DFT results

- ScZn3AlO6 in R3m: LDA CBM effective mass 0.33 m0
- ScSbS2 in P1: PBEsol CBM effective mass 0.52 m0
- InAl4Sb2P3 in Cm: r²SCAN CBM effective mass 0.36 m0
- Na6ZnBr8 in Fm-3m: r²SCAN+rVV10 CBM effective mass 0.46 m0
- ZnGaAlS4 in I-4, 0.5 GPa: optB88-vdW CBM effective mass 0.26 m0
- CsZn2ScBr8 in R-3: r²SCAN+rVV10 CBM effective mass 3.20 m0
- LaLuSe3 in Pnma: r²SCAN+D3(BJ)-ATM CBM effective mass 1.09 m0
- Sr4PtZr3O12 in P-1: r²SCAN CBM effective mass 0.52 m0